Computed values

We ran r²SCAN on Ir2CuAl8 in Immm and found that its bulk modulus is 142 GPa.